Computed values

F₄KTi (Immm) by r2SCAN+U => unit cell volume 416.4 Å³, number of formula units Z 4